DFT results

C$_{3}$S$_{2}$TeY$_{6}$ [C2/m] by r2SCAN -> Re(ε) at 633 nm 9.0, imaginary part of the relative permittivity at 633 nm 7.8
AlCuPdZr [P$\bar{3}$m1] by r2SCAN -> Re(ε) at 633 nm 6.5, imaginary part of the relative permittivity at 633 nm 19
HfInIrRh [F$\bar{4}$3m] by r2SCAN -> Re(ε) at 633 nm 2.5, imaginary part of the relative permittivity at 633 nm 18
Au$_{5}$Mg [C2/m] by r2SCAN -> Re(ε) at 633 nm -15, imaginary part of the relative permittivity at 633 nm 6.0
Cr$_{2}$RuV$_{3}$ [P4/mmm] by r2SCAN -> Re(ε) at 633 nm 18, imaginary part of the relative permittivity at 633 nm 40
Sc3Pt4In4 [Immm] by r2SCAN -> Re(ε) at 633 nm -7.2, imaginary part of the relative permittivity at 633 nm 19
Ca8RhZn2 [C2/m] by r2SCAN -> Re(ε) at 633 nm -6.4, imaginary part of the relative permittivity at 633 nm 9.8
Si$_{2}$Tc$_{2}$Th [I4/mmm] by r2SCAN -> Re(ε) at 633 nm 2.1, imaginary part of the relative permittivity at 633 nm 13
AlTh$_{2}$ [I4/mcm] by r2SCAN -> Re(ε) at 633 nm -18, imaginary part of the relative permittivity at 633 nm 29
CuGa$_{5}$Ir$_{6}$ [Cmmm] by r2SCAN -> Re(ε) at 633 nm 2.8, imaginary part of the relative permittivity at 633 nm 17
NbV$_{5}$W$_{6}$ [Immm] by r2SCAN -> Re(ε) at 633 nm -0.17, imaginary part of the relative permittivity at 633 nm 25
CoFeMn$_{6}$ [P4/mmm] by r2SCAN -> Re(ε) at 633 nm 4.4, imaginary part of the relative permittivity at 633 nm 29
Ag$_{4}$F$_{3}$Se [I4/mmm] by r2SCAN -> Re(ε) at 633 nm 1.4, imaginary part of the relative permittivity at 633 nm 1.4
Ag$_{5}$La$_{6}$Sn [Immm] by r2SCAN -> Re(ε) at 633 nm -4.8, imaginary part of the relative permittivity at 633 nm 14
AlGa$_{2}$Pt$_{2}$ [P$\bar{3}$m1] by r2SCAN -> Re(ε) at 633 nm 5.8, imaginary part of the relative permittivity at 633 nm 14
Ca$_{2}$CuZn [R3m] by r2SCAN+rVV10 -> Re(ε) at 633 nm -11, imaginary part of the relative permittivity at 633 nm 5.2
AgFe$_{4}$Nb [F$\bar{4}$3m] by r2SCAN -> Re(ε) at 633 nm -0.56, imaginary part of the relative permittivity at 633 nm 26
NbS$_{4}$Ti [P2/m] by r2SCAN+rVV10 -> Re(ε) at 633 nm 0.24, imaginary part of the relative permittivity at 633 nm 10
L12 AuPd$_{3}$ by r2SCAN -> Re(ε) at 633 nm -11, imaginary part of the relative permittivity at 633 nm 17
Sc4AsSe4 [I4/m] by r2SCAN -> Re(ε) at 633 nm 7.7, imaginary part of the relative permittivity at 633 nm 6.4
La2InBi [Cmcm] by r2SCAN+rVV10 -> Re(ε) at 633 nm 7.2, imaginary part of the relative permittivity at 633 nm 15
AlHf$_{3}$Mn$_{2}$ [P4/mmm] by r2SCAN -> Re(ε) at 633 nm 21, imaginary part of the relative permittivity at 633 nm 25
IrPt$_{2}$Te$_{6}$ [C2/m] by r2SCAN+rVV10 -> Re(ε) at 633 nm 8.4, imaginary part of the relative permittivity at 633 nm 17
Mo$_{3}$PdTi$_{4}$ [Pmmm] by r2SCAN -> Re(ε) at 633 nm -4.4, imaginary part of the relative permittivity at 633 nm 24
Co$_{4}$Fe$_{3}$Mn [Im$\bar{3}$m] by r2SCAN -> Re(ε) at 633 nm -0.06, imaginary part of the relative permittivity at 633 nm 23
GaIn$_{5}$Mg$_{6}$ [Cmmm] by r2SCAN -> Re(ε) at 633 nm -23, imaginary part of the relative permittivity at 633 nm 36
Ag$_{8}$Ga$_{2}$Sn [Imm2] by r2SCAN -> Re(ε) at 633 nm -9.6, imaginary part of the relative permittivity at 633 nm 10
B$_{2}$InIr$_{5}$Y$_{2}$ [P4/mbm] by r2SCAN -> Re(ε) at 633 nm 6.7, imaginary part of the relative permittivity at 633 nm 22
CaSc2Zn6 [P6/mmm] by r2SCAN -> Re(ε) at 633 nm -7.2, imaginary part of the relative permittivity at 633 nm 11
H2Te [P21/m] by r2SCAN+rVV10 -> Re(ε) at 633 nm -5.8, imaginary part of the relative permittivity at 633 nm 0.98
YbO [Fm-3m] by r2SCAN -> Re(ε) at 633 nm 0.09, imaginary part of the relative permittivity at 633 nm 6.5
Ge$_{2}$S$_{3}$Sc$_{6}$Se [C2/m] by r2SCAN -> Re(ε) at 633 nm 4.4, imaginary part of the relative permittivity at 633 nm 12